Task: estimate the DFT (r2SCAN) result for Al2Ga5Mg2 (P-1, No. 2).
Answer: second-order elastic constant C11 82.8 GPa, second-order elastic constant C12 36.0 GPa, second-order elastic constant C13 40.7 GPa, second-order elastic constant C22 96.5 GPa, second-order elastic constant C23 34.5 GPa and second-order elastic constant C33 108 GPa

Task: estimate the DFT (r2SCAN) result for the C–vacancy complex (CO–VO) in beta-Ga2O3 (remark: C_O–v_O(+6) may not be converged; the host may rearrange around C_O–v_O(+6)).
Answer: metastable (5+/6+) charge transition level above the VBM 0.71 eV

Q: What does r²SCAN, harmonic give for CoCaC (P2_1/c, No. 14)?
A: The maximum phonon energy ħω_max (r²SCAN) is 842 cm⁻¹, the ω_min at cell-doubling q-points (r2SCAN, negative if imaginary) is 70 cm⁻¹, the high-to-low edge ratio of the lowest-lying vibrational band gap at the r2SCAN level (1 if no gap opens) is 1.04 and the volumetric lattice heat capacity CV/V at 298 K from r2SCAN harmonic phonons is 2.324 MJ/(m³·K).

Task: estimate the r²SCAN+rVV10 result for 3R-Ta2CS2 (R-3m, No. 166).
Answer: EFG tensor eigenvalue Vzz for S -1.69 ×10²¹ V/m², EFG asymmetry parameter η at the S site 0.00, unsigned quadrupole coupling constant (QCC) of S 2.83 MHz and highest zero-field quadrupole resonance frequency of the S nuclei 1.42 MHz

Q: What does MACE-MPA-0 (machine-learned potential) give for La2NiCuSi4 (Amm2) (-2.4% biaxial strain in the (001) plane)?
A: The mean atomic volume is 17.9 Å^3/atom.

Task: estimate the DFT (r2SCAN) result for In11Ca3 (Immm, No. 71).
Answer: average Ca Bader charge 1.38 e and average In Bader charge -0.38 e

Task: estimate the DFT (r2SCAN) result for NiCo2 (Cmcm, No. 63).
Answer: ħω_p (intraband, unscreened) 6.45 eV, −ε1/ε2 at 633 nm 0.36, solar absorptivity of the opaque material 30 %, daylight transmittance of a 10 nm film 13 %, hyperbolic window width 0.00 eV and absorptive part ε2 of the interband dielectric function averaged from 800 to 2500 nm 36

Q: What does DFT (r2SCAN) give for CrLa6O12 (R-3, No. 148) (remark: has imaginary modes; without LO-TO splitting)?
A: The ω_max(Γ) is 649 cm⁻¹.

Q: What does DFT-PBEsol give for Cd2Hg2SSe3 (P3m1)?
A: The mean atomic volume is 27.6 Å^3/atom.

Q: What does DFT (r2SCAN) give for Nb2Ti3La2Ba4O18 (R-3m, No. 166)?
A: The CBM effective mass is 2.00 m₀.

Q: What does r²SCAN+U give for Cr9P8O32 (P-1, No. 2)?
A: The E_form is -2.32 eV atom⁻¹.

Task: estimate the DFT (r2SCAN) result for VCsIO6 (P312, No. 149).
Answer: magnetization M 0.00 μB/atom